r2SCAN meta-GGA predicts that Zr5Ni (P4/mmm) has a V_zz(Ni) of -1.38 ×10²¹ V/m², an electric field gradient asymmetry η at the nickel nucleus of 0.00, a magnitude of the Ni quadrupole coupling constant of 5.40 MHz and a highest ν_NQR(Ni) of 2.70 MHz.
r2SCAN meta-GGA predicts that Sc2Mo4Cu3C3 (C2/c) has a V_zz(Sc) of 3.70 ×10²¹ V/m², an electric field gradient asymmetry η at the scandium nucleus of 0.29, a magnitude of the Sc quadrupole coupling constant of 19.7 MHz and a highest ν_NQR(Sc) of 4.18 MHz.
r2SCAN meta-GGA gives Sr2Pt3AgIn4 (P-4m2, No. 115) a V_zz(Sr) of 1.63 ×10²¹ V/m², an electric field gradient asymmetry η at the strontium nucleus of 0.75, a magnitude of the Sr quadrupole coupling constant of 12.0 MHz, a highest ν_NQR(Sr) of 1.90 MHz, a V_zz(Ag) of 7.50 ×10²¹ V/m² and an electric field gradient asymmetry η at the silver nucleus of 0.00.
r2SCAN meta-GGA gives Cu3MnTe2S2 (Cmm2) a V_zz(S) of 1.46 ×10²¹ V/m², an electric field gradient asymmetry η at the sulfur nucleus of 0.82, a magnitude of the S quadrupole coupling constant of 2.46 MHz and a highest ν_NQR(S) of 1.36 MHz.
r2SCAN meta-GGA gives Mg3Cu2Ga (Fd-3m, No. 227) a V_zz(Mg) of -1.07 ×10²¹ V/m², an electric field gradient asymmetry η at the magnesium nucleus of 0.28, a magnitude of the Mg quadrupole coupling constant of 5.16 MHz, a highest ν_NQR(Mg) of 1.52 MHz, a V_zz(Cu) of -0.66 ×10²¹ V/m² and an electric field gradient asymmetry η at the copper nucleus of 0.00.
r2SCAN meta-GGA gives AgPtAsS2 (Cmc21, No. 36) a V_zz(Ag) of -9.20 ×10²¹ V/m², an electric field gradient asymmetry η at the silver nucleus of 0.70, a V_zz(As) of 14.6 ×10²¹ V/m², an electric field gradient asymmetry η at the arsenic nucleus of 0.02, a magnitude of the As quadrupole coupling constant of 110 MHz and a highest ν_NQR(As) of 54.9 MHz.
r2SCAN+rVV10 gives TlSr2ScBr8 (P2/m) a V_zz(Sc) of 2.18 ×10²¹ V/m², an electric field gradient asymmetry η at the scandium nucleus of 0.11, a magnitude of the Sc quadrupole coupling constant of 11.6 MHz and a highest ν_NQR(Sc) of 2.49 MHz.
r2SCAN+rVV10 gives Na2Pb3HfSe6 (C2/m) a V_zz(Na) of -0.22 ×10²¹ V/m², an electric field gradient asymmetry η at the sodium nucleus of 0.98, a magnitude of the Na quadrupole coupling constant of 0.564 MHz, a highest ν_NQR(Na) of 0.324 MHz, a V_zz(Hf) of 9.55 ×10²¹ V/m² and an electric field gradient asymmetry η at the hafnium nucleus of 0.02.
r2SCAN+U gives KFeAlF6 (C2/c, No. 15) a V_zz(Al) of 0.27 ×10²¹ V/m², an electric field gradient asymmetry η at the aluminum nucleus of 0.22, a magnitude of the Al quadrupole coupling constant of 0.966 MHz and a highest ν_NQR(Al) of 0.287 MHz.
r2SCAN meta-GGA gives La4Ir2Pt (I-42d) a V_zz(La) of -5.22 ×10²¹ V/m², an electric field gradient asymmetry η at the lanthanum nucleus of 0.44, a magnitude of the La quadrupole coupling constant of 26.0 MHz and a highest ν_NQR(La) of 5.46 MHz.
r2SCAN meta-GGA predicts that YScCTe (P-6m2, No. 187) has a V_zz(C) of 0.25 ×10²¹ V/m² and an electric field gradient asymmetry η at the carbon nucleus of 0.00.
r2SCAN+rVV10 gives RbK4Br5 (I4/mmm, No. 139) a V_zz(Rb) of 0.99 ×10²¹ V/m², an electric field gradient asymmetry η at the rubidium nucleus of 0.00, a magnitude of the Rb quadrupole coupling constant of 3.20 MHz and a highest ν_NQR(Rb) of 1.60 MHz.
r2SCAN+U predicts that CoTe2O5 (Pnma, No. 62) has a V_zz(Co) of 8.94 ×10²¹ V/m², an electric field gradient asymmetry η at the cobalt nucleus of 0.37, a magnitude of the Co quadrupole coupling constant of 90.8 MHz and a highest ν_NQR(Co) of 19.2 MHz.
r2SCAN meta-GGA gives Na2Cr2SnS6 (C2/m, No. 12) a V_zz(Na) of -0.41 ×10²¹ V/m², an electric field gradient asymmetry η at the sodium nucleus of 0.13, a magnitude of the Na quadrupole coupling constant of 1.04 MHz, a highest ν_NQR(Na) of 0.523 MHz, a V_zz(Cr) of 0.41 ×10²¹ V/m² and an electric field gradient asymmetry η at the chromium nucleus of 0.23.
r2SCAN meta-GGA gives LaGaSn (P3m1, No. 156) a V_zz(La) of 4.97 ×10²¹ V/m², an electric field gradient asymmetry η at the lanthanum nucleus of 0.00, a magnitude of the La quadrupole coupling constant of 24.8 MHz, a highest ν_NQR(La) of 5.31 MHz, a V_zz(Ga) of -0.06 ×10²¹ V/m² and an electric field gradient asymmetry η at the gallium nucleus of 0.00.
r2SCAN+rVV10 predicts that NaGeBr3 (R3c, No. 161) has a V_zz(Na) of -0.05 ×10²¹ V/m², an electric field gradient asymmetry η at the sodium nucleus of 0.00, a magnitude of the Na quadrupole coupling constant of 0.127 MHz, a highest ν_NQR(Na) of 0.063 MHz, a V_zz(Ge) of -2.23 ×10²¹ V/m² and an electric field gradient asymmetry η at the germanium nucleus of 0.00.
r2SCAN meta-GGA predicts that CuSbSe (P213, No. 198) has a V_zz(Cu) of -0.31 ×10²¹ V/m², an electric field gradient asymmetry η at the copper nucleus of 0.00, a magnitude of the Cu quadrupole coupling constant of 1.64 MHz, a highest ν_NQR(Cu) of 0.822 MHz, a V_zz(Sb) of 23.7 ×10²¹ V/m² and an electric field gradient asymmetry η at the antimony nucleus of 0.00.
r2SCAN meta-GGA gives Mn2Pd3Au4 (C2/m) a V_zz(Mn) of -1.12 ×10²¹ V/m², an electric field gradient asymmetry η at the manganese nucleus of 0.44, a magnitude of the Mn quadrupole coupling constant of 8.96 MHz and a highest ν_NQR(Mn) of 2.59 MHz.
r2SCAN meta-GGA predicts that Co2PdSe4 (C2/m, No. 12) has a V_zz(Co) of 1.59 ×10²¹ V/m², an electric field gradient asymmetry η at the cobalt nucleus of 0.54, a magnitude of the Co quadrupole coupling constant of 16.2 MHz and a highest ν_NQR(Co) of 3.36 MHz.
r2SCAN meta-GGA gives NbVAl6 (P4/mmm) a V_zz(Nb) of -7.75 ×10²¹ V/m², an electric field gradient asymmetry η at the niobium nucleus of 0.00, a magnitude of the Nb quadrupole coupling constant of 60.0 MHz, a highest ν_NQR(Nb) of 9.99 MHz, a V_zz(V) of -4.81 ×10²¹ V/m² and an electric field gradient asymmetry η at the vanadium nucleus of 0.00.
r2SCAN+rVV10 gives GeF2 (P212121) a V_zz(Ge) of -18.5 ×10²¹ V/m², an electric field gradient asymmetry η at the germanium nucleus of 0.53, a magnitude of the Ge quadrupole coupling constant of 87.8 MHz and a highest ν_NQR(Ge) of 14.3 MHz.
r2SCAN+rVV10 predicts that C4H6N4O (P21/c, No. 14) has a V_zz(O) of -12.4 ×10²¹ V/m², an electric field gradient asymmetry η at the oxygen nucleus of 0.85, a magnitude of the O quadrupole coupling constant of 7.65 MHz and a highest ν_NQR(O) of 2.07 MHz.
r2SCAN meta-GGA gives Sr8In2Sn (Immm, No. 71) a V_zz(In) of 7.31 ×10²¹ V/m², an electric field gradient asymmetry η at the indium nucleus of 0.79, a magnitude of the In quadrupole coupling constant of 136 MHz, a highest ν_NQR(In) of 21.6 MHz, a V_zz(Sn) of -7.74 ×10²¹ V/m² and an electric field gradient asymmetry η at the tin nucleus of 0.19.
r2SCAN meta-GGA predicts that ScNiPdAu (I-4m2, No. 119) has a V_zz(Sc) of -0.62 ×10²¹ V/m², an electric field gradient asymmetry η at the scandium nucleus of 0.00, a magnitude of the Sc quadrupole coupling constant of 3.29 MHz, a highest ν_NQR(Sc) of 0.705 MHz, a V_zz(Ni) of 4.24 ×10²¹ V/m² and an electric field gradient asymmetry η at the nickel nucleus of 0.00.
r2SCAN meta-GGA gives LaRhAl4 (Cmcm, No. 63) a V_zz(La) of 9.03 ×10²¹ V/m², an electric field gradient asymmetry η at the lanthanum nucleus of 0.61, a magnitude of the La quadrupole coupling constant of 45.0 MHz, a highest ν_NQR(La) of 9.26 MHz, a V_zz(Rh) of 3.37 ×10²¹ V/m² and an electric field gradient asymmetry η at the rhodium nucleus of 0.38.
r2SCAN+rVV10 predicts that Pd2SnO6 (C2/m, No. 12) has a V_zz(Sn) of 16.0 ×10²¹ V/m² and an electric field gradient asymmetry η at the tin nucleus of 0.06.
r2SCAN meta-GGA predicts that Sc4C2SbTe (P-6m2, No. 187) has a V_zz(Te) of 3.12 ×10²¹ V/m² and an electric field gradient asymmetry η at the tellurium nucleus of 0.00.
r2SCAN meta-GGA predicts that Cu2HfTeSeS (C2/m, No. 12) has a V_zz(Hf) of -13.3 ×10²¹ V/m², an electric field gradient asymmetry η at the hafnium nucleus of 0.46, a magnitude of the Hf quadrupole coupling constant of 1081 MHz, a highest ν_NQR(Hf) of 226 MHz, a V_zz(Te) of -10.6 ×10²¹ V/m² and an electric field gradient asymmetry η at the tellurium nucleus of 0.70.
r2SCAN meta-GGA predicts that Zr4Nb2Ga3N3 (C2/c) has a V_zz(Nb) of -0.38 ×10²¹ V/m², an electric field gradient asymmetry η at the niobium nucleus of 0.64, a magnitude of the Nb quadrupole coupling constant of 2.96 MHz and a highest ν_NQR(Nb) of 0.476 MHz.
r2SCAN+rVV10 predicts that Rb2NaScSb2 (Ibam, No. 72) has a V_zz(Rb) of -0.96 ×10²¹ V/m², an electric field gradient asymmetry η at the rubidium nucleus of 0.67, a magnitude of the Rb quadrupole coupling constant of 3.09 MHz, a highest ν_NQR(Rb) of 1.66 MHz, a V_zz(Na) of -0.78 ×10²¹ V/m² and an electric field gradient asymmetry η at the sodium nucleus of 0.87.
r2SCAN+rVV10 gives Tl2ZrBr5F (I4mm, No. 107) a V_zz(Tl) of 3.26 ×10²¹ V/m², an electric field gradient asymmetry η at the thallium nucleus of 0.04, a V_zz(Zr) of -11.8 ×10²¹ V/m², an electric field gradient asymmetry η at the zirconium nucleus of 0.00, a magnitude of the Zr quadrupole coupling constant of 50.3 MHz and a highest ν_NQR(Zr) of 15.1 MHz.
r2SCAN meta-GGA predicts that Er2AlSi2 (Immm, No. 71) has a V_zz(Al) of -1.70 ×10²¹ V/m², an electric field gradient asymmetry η at the aluminum nucleus of 0.42, a magnitude of the Al quadrupole coupling constant of 6.02 MHz, a highest ν_NQR(Al) of 1.75 MHz, a V_zz(Si) of 3.30 ×10²¹ V/m² and an electric field gradient asymmetry η at the silicon nucleus of 0.81.